First-principles data

Within r²SCAN, Nb₄Rh₂O₁₅ in #15 is found to have a shear modulus of elasticity of 52 GPa and an E-modulus of 138 GPa.
CrYBa₂O₆ in #225 was studied in r²SCAN+U, where its shear modulus of elasticity equals 42.9 GPa, its E-modulus equals 117 GPa, its lateral contraction ratio ν equals 0.37, its density equals 6.11 g/cm^3, its B equals 150 GPa and its universal anisotropy index A^U equals 2.6.
Within r²SCAN, ZnPt₉Mg₂ in #123 is found to have a shear modulus of elasticity of 82.6 GPa, an E-modulus of 220 GPa, a lateral contraction ratio ν of 0.33, a density of 17.2 g/cm^3, a B of 214 GPa and a universal anisotropy index A^U of 0.60.
Within r²SCAN, GaPd₂Sb in #14 is found to have a shear modulus of elasticity of 37 GPa and an E-modulus of 100 GPa.
When MgCu2SiSe4 (orthorhombic, Pmn21) is measured, the density is 4.676 g/cm³ (single crystal, calculated from X-ray cell). MgCu₂SiSe₄ in #121 was studied in r²SCAN, where its shear modulus of elasticity equals 26.3 GPa, its E-modulus equals 69.7 GPa, its lateral contraction ratio ν equals 0.33, its density equals 4.69 g/cm^3, its B equals 66.3 GPa and its universal anisotropy index A^U equals 0.79.
SnBi₄Pb₆Te₁₁Se₂ in #2 was studied in r²SCAN, where its shear modulus of elasticity equals 19 GPa and its E-modulus equals 47 GPa.
AuCuBa₂As₂ in #187 was studied in r²SCAN+rVV10, where its shear modulus of elasticity equals 34.7 GPa, its E-modulus equals 87.2 GPa, its lateral contraction ratio ν equals 0.26, its density equals 7.29 g/cm^3, its B equals 59.0 GPa and its universal anisotropy index A^U equals 0.11.
WZn₂O₄ in #15 was studied in r²SCAN+U, where its shear modulus of elasticity equals 45 GPa and its E-modulus equals 117 GPa.
ScTi2O5 in C2/c was studied in PBEsol, where its shear modulus of elasticity equals 84 GPa and its E-modulus equals 219 GPa.
Within r²SCAN+rVV10, PdSr₄ in #139 is found to have a shear modulus of elasticity of 10.8 GPa, an E-modulus of 26.7 GPa, a lateral contraction ratio ν of 0.23, a density of 3.35 g/cm^3, a B of 16.1 GPa and a universal anisotropy index A^U of 0.17.
Within r²SCAN, Al₂Ir₂NiTi₂Mg in #115 is found to have a shear modulus of elasticity of 86.6 GPa, an E-modulus of 224 GPa, a lateral contraction ratio ν of 0.29, a density of 8.96 g/cm^3, a B of 181 GPa and a universal anisotropy index A^U of 1.6.
Within r²SCAN, PtInBi in F-43m is found to have a shear modulus of elasticity of 22.0 GPa, an E-modulus of 61.4 GPa, a lateral contraction ratio ν of 0.39, a density of 11.9 g/cm^3, a B of 95.6 GPa and a universal anisotropy index A^U of 0.25.
Cu₂Ba₂O₃ in #12 was studied in r²SCAN, where its shear modulus of elasticity equals 18 GPa and its E-modulus equals 48 GPa.
Within r²SCAN, monoclinic MoO2 in P21/c is found to have a shear modulus of elasticity of 133 GPa and an E-modulus of 345 GPa.
In experiments on InSe (phase not stated), the density is 5560 kg/m³. In experiments on InSe (γ, R3m), the bulk modulus is 24 GPa (single crystal, single-crystal XRD). ε-indium monoselenide in #187 was studied in r²SCAN+rVV10, where its shear modulus of elasticity equals 15.4 GPa, its E-modulus equals 39.1 GPa, its lateral contraction ratio ν equals 0.27, its density equals 5.47 g/cm^3, its B equals 25.1 GPa and its universal anisotropy index A^U equals 1.2.
Ba6PdPtAu in P-31c was studied in r²SCAN, where its shear modulus of elasticity equals 9.6 GPa, its E-modulus equals 24.9 GPa, its lateral contraction ratio ν equals 0.30, its density equals 5.35 g/cm^3, its B equals 20.4 GPa and its universal anisotropy index A^U equals 0.00.
Sr6Zn5Ga in Cmmm was studied in r²SCAN, where its shear modulus of elasticity equals 20.2 GPa, its E-modulus equals 49.2 GPa, its lateral contraction ratio ν equals 0.22, its density equals 4.35 g/cm^3, its B equals 28.9 GPa and its universal anisotropy index A^U equals 0.25.
Experiment gives Zn2VO4 (Fd-3m) a density of 5200 kg/m³. Within r²SCAN+U, Zn2VO4 in C2/m is found to have a shear modulus of elasticity of 49.4 GPa, an E-modulus of 122 GPa, a lateral contraction ratio ν of 0.24, a density of 5.58 g/cm^3, a B of 32.5 GPa and a universal anisotropy index A^U of 6.8.
When In2Se (phase not stated) is measured, the density is 6.17 g/cm³. Within r²SCAN+rVV10, In2Se in P-3m1 is found to have a shear modulus of elasticity of 18.2 GPa, an E-modulus of 46.6 GPa, a lateral contraction ratio ν of 0.28, a density of 6.41 g/cm^3, a B of 35.1 GPa and a universal anisotropy index A^U of 3.5.
Within r²SCAN, Hf4CN in I41md is found to have a shear modulus of elasticity of 106 GPa and an E-modulus of 268 GPa.
Ni₃Nb₂B₂ in #65 was studied in r²SCAN, where its shear modulus of elasticity equals 123 GPa, its E-modulus equals 316 GPa, its lateral contraction ratio ν equals 0.28, its density equals 8.22 g/cm^3, its B equals 245 GPa and its universal anisotropy index A^U equals 0.58.
RuBa₃N₃ in #176 was studied in r²SCAN, where its shear modulus of elasticity equals 25.7 GPa, its E-modulus equals 65.5 GPa, its lateral contraction ratio ν equals 0.27, its density equals 5.66 g/cm^3, its B equals 46.6 GPa and its universal anisotropy index A^U equals 0.16.
Within r²SCAN, Hf₄Ca₄O₁₁ in #6 is found to have a shear modulus of elasticity of 90.4 GPa, an E-modulus of 225 GPa, a lateral contraction ratio ν of 0.25, a density of 6.86 g/cm^3, a B of 146 GPa and a universal anisotropy index A^U of 0.11.
Within r²SCAN, CsCl-type TlLa is found to have a shear modulus of elasticity of 17.5 GPa, an E-modulus of 47.1 GPa, a lateral contraction ratio ν of 0.35, a density of 9.06 g/cm^3, a B of 52.0 GPa and a universal anisotropy index A^U of 2.6.
ZrHf₂Sc in #44 was studied in r²SCAN, where its shear modulus of elasticity equals 57.0 GPa, its E-modulus equals 142 GPa, its lateral contraction ratio ν equals 0.24, its density equals 8.92 g/cm^3, its B equals 92.6 GPa and its universal anisotropy index A^U equals 0.01.
Within r²SCAN, Fe₂ErGe₂ in #139 is found to have a shear modulus of elasticity of 58 GPa and an E-modulus of 149 GPa.
Fe₃Y₂Si₅ in #128 was studied in r²SCAN, where its shear modulus of elasticity equals 107 GPa, its E-modulus equals 256 GPa, its lateral contraction ratio ν equals 0.19, its density equals 5.52 g/cm^3, its B equals 139 GPa and its universal anisotropy index A^U equals 0.13.
Within PBEsol, Mg₂Dy₅ in #139 is found to have a shear modulus of elasticity of 21 GPa and an E-modulus of 53 GPa.
Within r²SCAN, Ga₁₂Mo in #229 is found to have a shear modulus of elasticity of 58 GPa and an E-modulus of 142 GPa.
AlPtLa in #62 was studied in r²SCAN, where its shear modulus of elasticity equals 29.8 GPa, its E-modulus equals 81.1 GPa, its lateral contraction ratio ν equals 0.36, its density equals 9.18 g/cm^3, its B equals 97.3 GPa and its universal anisotropy index A^U equals 0.57.
In experiments on K3Bi (hexagonal, P63/mmc), the density is 2.98 g/cm³ (calculated density). Within r²SCAN+rVV10, cubic potassium bismuthide in #225 is found to have a shear modulus of elasticity of 8.1 GPa, an E-modulus of 20.4 GPa, a lateral contraction ratio ν of 0.26, a density of 3.49 g/cm^3, a B of 14.3 GPa and a universal anisotropy index A^U of 4.4.
BaLuAgSe3 in Cmcm was studied in r²SCAN+rVV10, where its shear modulus of elasticity equals 29 GPa and its E-modulus equals 72 GPa.